Computed values

| crystal | space group | functional | result |
|---|---|---|---|
| RuFe | Pm-3m | CHGNet 0.3.0 (machine-learned potential) | unit cell volume 25.63 Å³; number of atoms in the cell 2 |
| NiAuSn8 | No. 21 | r2SCAN | unit cell volume (Z = 2) 479.9 Å³ |
| TaCr2C2 | No. 166 | r2SCAN | unit cell volume (hexagonal axes) 157.6 Å³; number of formula units Z 3; volume per atom 10.50 Å³ |
| KPbTlBr6 | P312 | r2SCAN+rVV10 | unit cell volume (Z = 1) 328.7 Å³ |
| Ti3AuC | No. 221 | r2SCAN | unit cell volume 72.15 Å³; number of formula units Z 1 |
| Rb2SbSnH | No. 11 | HSE06 | unit cell volume (10 atoms) 356.0 Å³ |
| PaSc3Ru3 | R3m | r2SCAN | unit cell volume (hexagonal axes) 400.5 Å³; number of atoms in the cell 21; volume per atom 19.07 Å³ |
| CuIn2AsSe2 | No. 119 | r2SCAN+rVV10 | unit cell volume (Z = 2) 306.2 Å³ |
| Ti3Ni2Cu | No. 164 | EAM (force field) | unit cell volume 85.95 Å³; number of formula units Z 1 |
| NbReTe | F-43m | r2SCAN | unit cell volume (12 atoms) 242.5 Å³; volume per atom 20.21 Å³ |
| La2Ni3PdSn4 | No. 115 | r2SCAN | unit cell volume 208.8 Å³; number of atoms in the cell 10; volume per atom 20.88 Å³ |
| RbK2InCl6 | No. 146 | r2SCAN+rVV10 | unit cell volume (hexagonal axes) 953.4 Å³; number of atoms in the cell 30; volume per atom 31.78 Å³ |
| Sc3AlO | No. 221 | LAK | unit cell volume (Z = 1) 86.19 Å³; volume per atom 17.24 Å³ |
| PtCuGaZn | No. 216 | mBEEF | unit cell volume (16 atoms) 216.2 Å³; volume per atom 13.51 Å³ |
| NaMn2Ge2 | No. 139 | r2SCAN | unit cell volume (Z = 2) 188.1 Å³ |
| RbLiTeI6 | No. 149 | PET-MAD-S 1.6 (machine-learned potential) | unit cell volume (Z = 1) 421.9 Å³ |
| In3ScO6 | No. 148 | PET-OMat-S (machine-learned potential) | unit cell volume (hexagonal axes) 799.4 Å³; number of formula units Z 6 |
| tetragonal lanthanum dicarbide | No. 139 | PBE | unit cell volume (Z = 2) 102.7 Å³; volume per atom 17.11 Å³ |
| Mo3CoPt2Ni2 | No. 47 | PET-OMat-S (machine-learned potential) | unit cell volume 109.6 Å³; number of formula units Z 1 |
| ScFe4Al8 | No. 139 | r2SCAN | unit cell volume (26 atoms) 368.4 Å³; volume per atom 14.17 Å³ |
| BaGeO3 | P212121 | PBEsol | unit cell volume 334.2 Å³; number of formula units Z 4 |
| ScFe2VO6 | No. 36 | PBE+U | unit cell volume (40 atoms) 479.6 Å³ |
| Fe29InO40 | No. 82 | r2SCAN+U | unit cell volume (140 atoms) 1522 Å³ |
| YSiB | No. 187 | r2SCAN | unit cell volume 45.24 Å³; number of atoms in the cell 3 |